Simulation summary

When Hg₃Cd₃SSe₅ in #156 is calculated with HSE06, the unit cell volume (12 atoms) is 344.1 Å³ and the volume per atom is 28.68 Å³.

When Rb₅AgTe₃ in #189 is calculated with PBEsol, the unit cell volume (9 atoms) is 425.9 Å³.

We ran HSEsol on Zr₂InAs in #160 and found that its unit cell volume (hexagonal axes) is 260.6 Å³ and its number of formula units Z is 3.

We ran r²SCAN on NiPt₃Te₄ in #69 and found that its unit cell volume is 824.2 Å³, its number of formula units Z is 4 and its volume per atom is 25.76 Å³.

When ordered RuGe₀.₅Si₀.₅ in #4 is calculated with PET-OMAD-S+D3(BJ) (machine-learned potential), the unit cell volume is 104.2 Å³, the number of atoms in the cell is 8 and the volume per atom is 13.02 Å³.

When ZrTiHf₂O₈ in #71 is calculated with r²SCAN, the unit cell volume is 288.6 Å³, the number of formula units Z is 2 and the volume per atom is 12.02 Å³.

When Eu₂CdZn in #225 is calculated with r²SCAN, the unit cell volume is 446.2 Å³ and the number of formula units Z is 4.

When Bi₂SbTe₅ in #12 is calculated with r2SCAN+rVV10, the unit cell volume is 1104 Å³ and the number of atoms in the cell is 32.

We ran HSE06 on TiPH in #216 and found that its unit cell volume (12 atoms) is 169.2 Å³ and its volume per atom is 14.10 Å³.

We ran r²SCAN on Cd₇HgS₇Se in #160 and found that its unit cell volume (hexagonal axes) is 1246 Å³, its number of formula units Z is 3 and its volume per atom is 25.95 Å³.

When K₂SnCl₆ in #164 is calculated with PET-MAD-S 1.6 (machine-learned potential), the unit cell volume (Z = 1) is 253.0 Å³.

When Na6ZnGe2 in C2/m is calculated with PBEsol, the unit cell volume (18 atoms) is 443.6 Å³.

We ran r²SCAN on RuBe in #63 and found that its unit cell volume is 84.32 Å³ and its number of formula units Z is 4.

We ran PET-OMAD-S (machine-learned potential) on CaMgAgGa in #216 and found that its unit cell volume (Z = 4) is 330.5 Å³.

We ran r²SCAN on SrBi₂ZrO₆ in #146 and found that its unit cell volume (hexagonal axes, Z = 3) is 475.0 Å³ and its volume per atom is 15.83 Å³.

When Sc₄Pt₂Cu₃ in #164 is calculated with r²SCAN, the unit cell volume (9 atoms) is 153.9 Å³ and the volume per atom is 17.10 Å³.